Calculated properties

Crystal & System & Functional & net spin magnetisation per cell [μB] & Maximum local spin moment [μB] \\
\hline
alpha-cristobalite GeO$_2$ & cobalt substitutional on germanium (Co$_{Ge}$), 1 in 8 & DFT-LDA & 5 & 3.055 \\